[r2SCAN+rVV10] Rb2TlGaBr4 (No. 10): electron mass (along b) = 0.40 m_e, electron mass (along c) = 0.41 m_e, electron mass (normal to the bc plane) = 0.84 m_e